MoTiSe4 [P-6m2] by rVV10 → volume 22.1 Å³/atom
Pt4PdY [P-6m2] by DFT (r2SCAN) → volume 17.9 Å³/atom
Sn2Sb2O5 [C2221] by DFT (r2SCAN) → volume 16.2 Å³/atom
In10MgSe10S6 [R3m] by DFT (r2SCAN) → volume 25.5 Å³/atom
CaCF [C2/m] by DFT (r2SCAN) → volume 14.7 Å³/atom
TlNa3F7 [Cm] by DFT (r2SCAN) → volume 13.6 Å³/atom
HfNb3Fe8 [P3m1] by DFT (r2SCAN) → volume 13.9 Å³/atom
Zr3Ti3CoAs2 [P-62m] by DFT (r2SCAN) → volume 17.4 Å³/atom
ordered W0.5Mo0.5O2 [P-1] by DFT (r2SCAN) → volume 11.1 Å³/atom
Cd2Os2LaC [P4/mmm] by DFT (LDA) → volume 17.2 Å³/atom
ordered Cd0.375Zn0.625Te [R3m], at 1.5 GPa by DFT (PBEsol) → volume 29.3 Å³/atom
Nb4Ba4Cs5O16 [Cmmm] by r2SCAN+rVV10 → volume 19.6 Å³/atom
MoScSr4O8 [P2/m] by r2SCAN+U → volume 14.4 Å³/atom
Co3Fe [C2/m] by DFT (r2SCAN) → volume 11.2 Å³/atom
InAu8Ge2 [C2/m] by DFT (r2SCAN) → volume 18.3 Å³/atom
krypton [Fm-3m] by rVV10 → volume 42.2 Å³/atom